{"formula": "La2RhN3 (lanthanum rhodium nitride)", "sg": "Immm", "xc": "r2SCAN+rVV10", "volume of the unit cell [Å³]": 183.5, "number of atoms in the cell": 12, "volume per atom [Å³]": 15.29}
{"formula": "MgAgAs-type ScAuSn", "xc": "PET-OMAD-S (machine-learned potential)", "volume of the unit cell (12 atoms) [Å³]": 264.0}
{"formula": "intermetallic Cu6InSn2", "sg": "C2/m", "xc": "DFT-PBEsol", "volume of the unit cell (18 atoms) [Å³]": 287.7}
{"formula": "BaCaCu4O6 (barium calcium copper oxide)", "sg": "P2_1/m", "xc": "DFT-r2SCAN", "volume of the unit cell [Å³]": 337.6, "number of formula units Z": 2, "volume per atom [Å³]": 14.07}
{"formula": "Na2SiP2", "sg": "Ibam", "xc": "DFT-r2SCAN", "volume of the unit cell (20 atoms) [Å³]": 434.8}
{"formula": "intermetallic W2Ru3Ir3", "sg": "Amm2", "xc": "SCAN+rVV10", "volume of the unit cell [Å³]": 221.3, "number of atoms in the cell": 16, "volume per atom [Å³]": 13.83}
{"formula": "Li6SrIr", "sg": "R-3m", "xc": "DFT-r2SCAN", "volume of the unit cell (hexagonal axes, Z = 3) [Å³]": 508.3}
{"formula": "Pb3Ta2O8 (lead tantalum oxide)", "sg": "C2", "xc": "PBE+U", "remark": "doubtful: it relaxed to a cell whose proportions differ from the given one's by over 8%", "volume of the unit cell [Å³]": 442.2, "number of atoms in the cell": 26}
{"formula": "Sn2Bi2TeS4", "sg": "Cm", "xc": "DFT-PBEsol", "volume of the unit cell (Z = 2) [Å³]": 502.3, "volume per atom [Å³]": 27.91}
{"formula": "stannite Cu2HgGeS4", "sg": "I-42m", "xc": "HSE12s", "volume of the unit cell (Z = 2) [Å³]": 324.1}
{"formula": "ScZn3", "sg": "P63/mmc", "xc": "AM05", "volume of the unit cell (8 atoms) [Å³]": 124.7, "volume per atom [Å³]": 15.59}
{"formula": "RbIn2ClBr2", "sg": "I4/mmm", "xc": "PET-MAD-S 1.6 (machine-learned potential)", "volume of the unit cell [Å³]": 435.3, "number of formula units Z": 2, "volume per atom [Å³]": 36.28}
{"formula": "Li3Ru6Zn2P6 (lithium ruthenium zinc phosphide)", "sg": "I4/mmm", "xc": "DFT-r2SCAN", "volume of the unit cell (34 atoms) [Å³]": 498.8}
{"formula": "Ba2ZrSe4 (barium zirconium selenide)", "sg": "I4/mmm", "xc": "r2SCAN+rVV10", "volume of the unit cell (Z = 2) [Å³]": 437.2}
{"formula": "intermetallic YNi4In", "sg": "F-43m", "xc": "PET-OMat-S (machine-learned potential)", "volume of the unit cell (24 atoms) [Å³]": 348.3}
{"formula": "intermetallic TiNb3", "sg": "Fm-3m", "xc": "DFT (LDA)", "volume of the unit cell [Å³]": 267.1, "number of formula units Z": 4}
{"formula": "intermetallic Y2In", "sg": "P6_3/mmc", "xc": "DFT-HSE06", "volume of the unit cell [Å³]": 171.4, "number of atoms in the cell": 6, "volume per atom [Å³]": 28.56}
{"formula": "Ba4O3(O2)", "sg": "P4mm", "xc": "DFT-PBEsol", "volume of the unit cell (Z = 1) [Å³]": 180.2}
{"formula": "LaAg2HgSi (lanthanum silver mercury silicide)", "sg": "I4mm", "xc": "r2SCAN+SOC", "volume of the unit cell [Å³]": 218.4, "number of atoms in the cell": 10, "volume per atom [Å³]": 21.84}
{"formula": "half-Heusler TiPtSn", "sg": "F-43m", "xc": "PBE0", "volume of the unit cell [Å³]": 234.4, "number of atoms in the cell": 12}
{"formula": "trigonal FeGa2S4", "xc": "rev-vdW-DF2", "volume of the unit cell [Å³]": 139.0, "number of formula units Z": 1, "volume per atom [Å³]": 19.86}
{"formula": "triclinic CuWO4", "xc": "revTPSS", "volume of the unit cell [Å³]": 134.9, "number of formula units Z": 2}
{"formula": "CaMgSi2N4", "sg": "Pc", "xc": "r2SCAN+rVV10", "volume of the unit cell [Å³]": 183.8, "number of formula units Z": 2}
{"formula": "LiLaGeO4", "sg": "I-4", "xc": "DFT-PBE", "volume of the unit cell (14 atoms) [Å³]": 186.2}
{"formula": "Ca2RhH6", "sg": "Fm-3m", "xc": "DFT-r2SCAN", "volume of the unit cell [Å³]": 371.2, "number of formula units Z": 4}
{"formula": "AlSb (aluminum antimonide)", "sg": "Pa-3", "xc": "DFT (LDA)", "volume of the unit cell (Z = 8) [Å³]": 413.8}
{"formula": "YMgRh4Sb2 (yttrium magnesium rhodium antimonide)", "sg": "R-3m", "xc": "DFT-r2SCAN", "volume of the unit cell (hexagonal axes) [Å³]": 418.8, "number of atoms in the cell": 24}
{"formula": "ordered AlSe0.5S0.5", "sg": "Pmn2_1", "xc": "PET-MAD-S 1.6+D3(BJ) (machine-learned potential)", "volume of the unit cell [Å³]": 192.8, "number of atoms in the cell": 8}
{"formula": "FrAgCu2Se2 (francium silver copper selenide)", "sg": "C2/m", "xc": "TM", "volume of the unit cell [Å³]": 362.4, "number of formula units Z": 2}
{"formula": "full-Heusler MnCo2Ge", "xc": "DFT-HSE06", "volume of the unit cell [Å³]": 188.3, "number of formula units Z": 4}
{"formula": "intermetallic Ti3MoIr2", "sg": "Cmmm", "xc": "DFT-r2SCAN", "volume of the unit cell (12 atoms) [Å³]": 179.5}
{"formula": "BaAl2ZrO6 (barium aluminum zirconium oxide)", "sg": "R-3", "xc": "DFT-PBEsol", "volume of the unit cell (hexagonal axes, 30 atoms) [Å³]": 428.5}